According to r²SCAN, La₂Ru₃RhGe₄ [P4̄m2, #115] has a volume of the conventional unit cell (Z = 1) of 188.0 Å³.
According to GGA-PBEsol, TiS [P-6m2] has a volume of the conventional unit cell of 28.64 Å³ and a number of formula units Z of 1.